When Pb2ReO5 (P2/c, monoclinic) is calculated with r2SCAN shifted to the HSE06 gap, the refractive index at long wavelengths is 3.13, the electronic permittivity is 9.82, the birefringence at long wavelengths is 0.631, the birefringence at 589 nm is 0.878 and the onset of direct absorption at 1 per μm is 1.27 eV.

We ran r2SCAN shifted to the HSE06 gap on Na2LiAlAs2 (Ibam) and found that its refractive index at long wavelengths is 2.69, its electronic permittivity is 7.21, its refractive index at 589 nm is 3.04, its birefringence at long wavelengths is 0.111, its birefringence at 589 nm is 0.177 and its onset of direct absorption at 1 per μm is 2.32 eV.

We ran r2SCAN+rVV10 shifted to the HSE06 gap on CsKCuCl4 (P21/m) and found that its refractive index at long wavelengths is 1.70, its electronic permittivity is 2.89, its refractive index at 589 nm is 1.78, its birefringence at long wavelengths is 0.090, its birefringence at 589 nm is 0.180 and its onset of direct absorption at 1 per μm is 2.47 eV.

We ran r2SCAN+rVV10 shifted to the HSE06 gap on Rb3PrAc2S6 (C2/m, monoclinic) and found that its refractive index at long wavelengths is 2.09, its electronic permittivity is 4.37, its refractive index at 589 nm is 2.18, its birefringence at long wavelengths is 0.093, its birefringence at 589 nm is 0.115 and its Abbe number is 16.

When Sr6Fe(CN2)2N3 (P21212, orthorhombic) is calculated with r2SCAN shifted to the HSE06 gap, the refractive index at long wavelengths is 2.30, the electronic permittivity is 5.27, the refractive index at 589 nm is 2.45, the birefringence at long wavelengths is 0.176, the birefringence at 589 nm is 0.392 and the onset of direct absorption at 1 per μm is 1.70 eV.

When MgCr3(SO4)6 (R3, rhombohedral) is calculated with r2SCAN+U shifted to the HSE06 gap, the refractive index at long wavelengths is 2.28, the electronic permittivity is 5.19, the refractive index at 589 nm is 1.27, the birefringence at long wavelengths is 0.345, the birefringence at 589 nm is 0.238 and the onset of direct absorption at 1 per μm is 1.10 eV.

We ran r2SCAN shifted to the HSE06 gap on Zn3TeO6 (C2/c, monoclinic) and found that its refractive index at long wavelengths is 1.93, its electronic permittivity is 3.71, its refractive index at 589 nm is 1.97, its birefringence at long wavelengths is 0.021, its birefringence at 589 nm is 0.021 and its Abbe number is 30.

We ran r2SCAN shifted to the HSE06 gap on Nb2Pd3Se8 (Pbam) and found that its refractive index at long wavelengths is 3.73, its electronic permittivity is 13.9, its refractive index at 589 nm is 3.87, its birefringence at long wavelengths is 0.140, its birefringence at 589 nm is 0.380 and its onset of direct absorption at 1 per μm is 1.08 eV.

When RbZnMoF6 (Imma) is calculated with r2SCAN+U shifted to the HSE06 gap, the refractive index at long wavelengths is 1.50, the electronic permittivity is 2.26, the refractive index at 589 nm is 1.52, the birefringence at long wavelengths is 0.019, the birefringence at 589 nm is 0.020 and the Abbe number is 58.

When Rb2AgRhCl6 (Fm-3m) is calculated with r2SCAN+rVV10 shifted to the HSE06 gap, the refractive index at long wavelengths is 2.12, the electronic permittivity is 4.49, the refractive index at 589 nm is 2.28, the onset of direct absorption at 1 per μm is 3.03 eV, the calculated onset above band gap is 0.75 eV and the onset of direct absorption at 10 per μm is 3.54 eV.

When Ba3SiO (Imma, orthorhombic) is calculated with r2SCAN+rVV10 shifted to the HSE06 gap, the refractive index at long wavelengths is 3.91, the electronic permittivity is 15.3, the refractive index at 589 nm is 3.33, the birefringence at long wavelengths is 0.249, the birefringence at 589 nm is 0.783 and the onset of direct absorption at 1 per μm is 0.44 eV.

When Mg2SBr2 (R-3m, rhombohedral) is calculated with r2SCAN+rVV10 shifted to the HSE06 gap, the refractive index at long wavelengths is 1.99, the electronic permittivity is 3.96, the refractive index at 589 nm is 2.04, the birefringence at long wavelengths is 0.023, the birefringence at 589 nm is 0.027 and the Abbe number is 30.

We ran r2SCAN shifted to the HSE06 gap on YCrSe3 (Pnma, orthorhombic) and found that its refractive index at long wavelengths is 3.35, its electronic permittivity is 11.2, its refractive index at 589 nm is 3.66, its birefringence at long wavelengths is 0.275, its birefringence at 589 nm is 0.147 and its onset of direct absorption at 1 per μm is 1.22 eV.

We ran r2SCAN+rVV10 shifted to the HSE06 gap on C31H16BF13N2 (P1, triclinic) and found that its refractive index at long wavelengths is 1.89, its electronic permittivity is 3.58, its birefringence at long wavelengths is 0.432, its birefringence at 589 nm is 3.437, its onset of direct absorption at 1 per μm is 2.04 eV and its calculated onset above band gap is 0.00 eV.

When BaCuSF (P4/nmm, tetragonal) is calculated with r2SCAN shifted to the HSE06 gap, the refractive index at long wavelengths is 2.22, the electronic permittivity is 4.92, the refractive index at 589 nm is 2.33, the birefringence at long wavelengths is 0.124, the birefringence at 589 nm is 0.172 and the Abbe number is 13.

When K2LiPaTe4 (P2/m, monoclinic) is calculated with r2SCAN+rVV10 shifted to the HSE06 gap, the refractive index at long wavelengths is 2.56, the electronic permittivity is 6.54, the refractive index at 589 nm is 2.90, the birefringence at long wavelengths is 0.328, the birefringence at 589 nm is 0.879 and the onset of direct absorption at 1 per μm is 1.80 eV.

We ran r2SCAN+rVV10 shifted to the HSE06 gap on C24H32Cl2N8O2Pt (P-1) and found that its refractive index at long wavelengths is 1.79, its electronic permittivity is 3.21, its refractive index at 589 nm is 1.85, its birefringence at long wavelengths is 0.265, its birefringence at 589 nm is 0.336 and its Abbe number is 16.

We ran r2SCAN shifted to the HSE06 gap on Ca4LaO(BO3)3 (Cm, monoclinic) and found that its refractive index at long wavelengths is 1.72, its electronic permittivity is 2.95, its refractive index at 589 nm is 1.74, its birefringence at long wavelengths is 0.029, its birefringence at 589 nm is 0.030 and its Abbe number is 56.

When C4H6DyFO6 (C2/m, monoclinic) is calculated with r2SCAN+rVV10 shifted to the HSE06 gap, the refractive index at long wavelengths is 1.61, the electronic permittivity is 2.60, the refractive index at 589 nm is 1.63, the birefringence at long wavelengths is 0.147, the birefringence at 589 nm is 0.154 and the Abbe number is 64.

We ran r2SCAN+rVV10 shifted to the HSE06 gap on MgBeTe2 (P-4m2, tetragonal) and found that its refractive index at long wavelengths is 2.45, its electronic permittivity is 5.98, its refractive index at 589 nm is 2.59, its birefringence at long wavelengths is 0.013, its birefringence at 589 nm is 0.014 and its Abbe number is 13.

When GeSbCl (P2/m) is calculated with r2SCAN+rVV10 shifted to the HSE06 gap, the refractive index at long wavelengths is 2.83, the electronic permittivity is 8.01, the refractive index at 589 nm is 3.50, the birefringence at long wavelengths is 0.640, the birefringence at 589 nm is 1.430 and the onset of direct absorption at 1 per μm is 1.47 eV.

We ran r2SCAN shifted to the HSE06 gap on La2Cu2O5 (P42/m, tetragonal) and found that its refractive index at long wavelengths is 2.18, its electronic permittivity is 4.76, its refractive index at 589 nm is 2.29, its birefringence at long wavelengths is 0.205, its birefringence at 589 nm is 0.288 and its Abbe number is 12.

When Ba3Ce2ZrAs6 (C2/m, monoclinic) is calculated with r2SCAN+rVV10 shifted to the HSE06 gap, the refractive index at long wavelengths is 3.88, the electronic permittivity is 15.1, the refractive index at 589 nm is 3.11, the birefringence at long wavelengths is 0.383, the birefringence at 589 nm is 0.180 and the onset of direct absorption at 1 per μm is 1.04 eV.

When C6H16Br2GeP2 (C2/c, monoclinic) is calculated with r2SCAN+rVV10 shifted to the HSE06 gap, the refractive index at long wavelengths is 1.87, the electronic permittivity is 3.51, the refractive index at 589 nm is 1.93, the birefringence at long wavelengths is 0.144, the birefringence at 589 nm is 0.177 and the Abbe number is 23.